Calculated properties

- rutile TiO$_{2}$, Nb–vacancy defect pair (Nb$_{\mathrm{Ti}}$–Va$_{\mathrm{Ti}}$): hybrid DFT (HSE06) (remark: sensitive to the host's soft mode; the host may rearrange around Nb_Ti–v_Ti(+1)) (1+/3-) charge transition level above the VBM 1.02 eV, (1+/3-) charge transition level below the CBM 2.36 eV
- ordered AgGa$_{0.5}$Al$_{0.5}$Te$_{2}$ (I-4), vacant Ga site (Va$_{\mathrm{Ga}}$): hybrid DFT (HSE06) (2-/3-) charge transition level above the VBM 1.03 eV, (2-/3-) charge transition level below the CBM 0.61 eV